Sr2Pt4Ga3Ge (P-4m2) | r2SCAN meta-GGA | unit cell volume (10 atoms) 197.6 Å³
Na2Zn15Al2 (R-3m) | DFT (PBEsol) | unit cell volume (hexagonal axes, 57 atoms) 896.0 Å³
Ag6NiF12 (R-3) | r2SCAN meta-GGA | unit cell volume (hexagonal axes) 802.0 Å³ | number of formula units Z 3
LiSr2Ge6 (Cm) | r2SCAN meta-GGA | unit cell volume 430.4 Å³ | number of formula units Z 2
Al3GaP3As (Cm) | SevenNet-0 (machine-learned potential) | unit cell volume 344.4 Å³ | number of formula units Z 2
Ba3Mn2HfO9 (P63/mmc) | r2SCAN+U | unit cell volume (30 atoms) 398.4 Å³ | volume per atom 13.28 Å³
K (Im-3m) | SevenNet-0 (machine-learned potential) | unit cell volume 151.5 Å³ | number of atoms in the cell 2 | volume per atom 75.75 Å³
ScGa2AlO6 (Cm) | MACE-MPA-0 (machine-learned potential) | unit cell volume (20 atoms) 214.2 Å³ | volume per atom 10.71 Å³
Y2SiS (I41/amd) | r2SCAN meta-GGA | unit cell volume 372.5 Å³ | number of formula units Z 4
Pd6Cu (R-3) | r2SCAN+SOC | unit cell volume (hexagonal axes, Z = 3) 304.4 Å³
BaMgTe2 (R-3m) | r2SCAN0 | unit cell volume (hexagonal axes, 12 atoms) 408.1 Å³ | volume per atom 34.00 Å³
HfSTe (Aem2) | rev-vdW-DF2 | unit cell volume 319.6 Å³ | number of atoms in the cell 12 | volume per atom 26.63 Å³
FeCo3Ni3 (I4mm) | EAM (force field) | unit cell volume 155.4 Å³ | number of formula units Z 2
Ge7C (R3) | GFN1-xTB (tight binding) | unit cell volume (hexagonal axes) 471.1 Å³ | number of atoms in the cell 24 | volume per atom 19.63 Å³
Gd3SnC (Pm-3m) | r2SCAN meta-GGA | unit cell volume (5 atoms) 121.0 Å³
GeSc2Te4 (I-4m2) | DFT (PBE) | unit cell volume (Z = 2) 413.2 Å³